Simulation summary

* MnAs2Se4 (C2/m): r²SCAN+rVV10 dE_g/dP -2.6 meV/GPa, calculated V(dE_g/dV) 0.07 eV, calculated direct band gap deformation potential ∂Eg,dir/∂ln V -2.69 eV, logarithmic derivative of the magnetic moment with respect to volume 0.04, bulk modulus under hydrostatic loading 25.3 GPa
* trigonal Sc2CF2 (No. 164), native C interstitial, in the growth regime where the defect forms most readily: r²SCAN+rVV10 with HSE06 band edges energy of formation for net charge +1 with the electron chemical potential at the VBM 1.61 eV, energy of formation for net charge 0 with the electron chemical potential at the VBM 2.59 eV, energy of formation for net charge -1 with the electron chemical potential at the VBM 3.89 eV
* triclinic Tl2CrUCl8 (No. 2): r²SCAN+U+rVV10 magnetic moment 0.5 Bohr magnetons per atom
* CuMg30MnO32 (P4/mmm): hybrid DFT (HSE06) calculated band gap Eg 2.0 eV
* ReAl12 (Im-3): DFT (r2SCAN) real part ε1 of the complex permittivity for 633 nm light -13, imaginary part of the dielectric constant at a wavelength of 633 nm 45
* tetragonal ZrO2(001) covered by rhombohedral Ni3Se2(10-11): r²SCAN+rVV10 (remark: this method failed a lab check: work of separation) interfacial work of separation 0.420 J m-2
* monoclinic C13H13N3O2 (No. 4): r²SCAN+rVV10 mean C Bader volume 9.8 Å^3, mean H Bader volume 6.2 Å^3, mean O Bader volume 16.6 Å^3, mean N Bader volume 12.1 Å^3
* tetragonal ordered Sr0.5Ca0.5TiN2 (No. 99): DFT (r2SCAN) NLO coefficient d_powder 4.12 pm/V, maximum SHG coefficient d for parallel pump and harmonic polarizations 4.87 pm/V, Miller coefficient 0.016 pm/V
* trigonal CsYMnCl6 (No. 149): r²SCAN+U+rVV10 electric field gradient Vzz at Cs -5.28 ×10²¹ V/m², Cs quadrupolar asymmetry parameter ηQ 0.00, magnitude of e²qQ/h at the Cs site 0.438 MHz, position of the highest-frequency peak in the cesium NQR spectrum 0.094 MHz, electric field gradient Vzz at Y 0.51 ×10²¹ V/m², Y quadrupolar asymmetry parameter ηQ 0.00
* rhombohedral Nb2CoCuAl4 (No. 166): DFT (r2SCAN) density 5.958 g/cm3, avg. NN distance rNN 2.509 Å, lattice parameter a 4.405 Å, cell parameter along the c axis 20.71 Å, mean Nb-site bond distance (CN = 14) 2.864 Å
* rhombohedral Ra4CaMn2MoO12 (No. 160): r²SCAN+U asymptotic Curie temperature -45 K
* monoclinic Sm2(CN2)3 (No. 12): hybrid DFT (HSE06) a-axis lattice thermal conductivity at room temperature (BTE, HSE06) 5.28 W m-1 K-1, lattice thermal conductivity along the b axis at room temperature from the Boltzmann transport equation with HSE06 6.48 W m-1 K-1, HSE06 lattice thermal conductivity κ_lat in the c direction at room temperature from the phonon Boltzmann equation 10.66 W m-1 K-1, thermal-conductivity-weighted median phonon mean free path at room temperature from HSE06 BTE calculations 37.5 nm, HSE06-BTE average κ_lat at room temperature with no isotope scattering 7.66 W m-1 K-1, HSE06-BTE ratio of four-phonon to total scattering for heat-conducting modes at room temperature 11.2 %
* monoclinic Y2RhSnSi (No. 12): DFT (r2SCAN) calculated band gap Eg 0.0 eV
* monoclinic MgN2Cl2 (No. 12): hybrid DFT (HSE06) calculated band gap Eg 7.3 eV
* trigonal Pd4Cu3Ga2 (No. 164): DFT (r2SCAN) absorption cross section per particle volume (C_abs/V) for a small sphere immersed in water, 400 to 700 nm 27 μm²/μm³, absorption cross section per particle volume (C_abs/V) for a small sphere immersed in water, 700 to 1350 nm 3.7 μm²/μm³
* triclinic ordered AgCd0.5Zn1.5GaS4 (No. 1), (001) face, S termination above 2 Zn, from the bulk band edges: DFT (r2SCAN) surface electron affinity 4.3 eV